[r2SCAN] a-Al2O3 covered by Ru3Tl (remark: a learned potential made the glass): Φ_m,vac (separated metal slab) = 4.126 eV, unrelaxed W_sep = 0.524 J/m2
[LDA] ordered Ga0.5Al0.5P (No. 25): atomic volume = 20.1 Å³/atom